Computed values

Compound & Space group & Case & measured & Theory & Electronic heat capacity coefficient γ [mJ/(mol K²)] \\
\hline
epsilon-NbN & P63/mmc & at 1.5 GPa & NbN (phase not stated) at ambient pressure: Sommerfeld coefficient = 2.6 mJ/(mol K²) (low-temperature specific heat) & PBEsol+DMFT & 3.546 \\